DFT results

With HISS, we obtain for CdInGaSe2Te2 [C2] (at 3 GPa) a calculated smallest direct gap of 2.205 eV.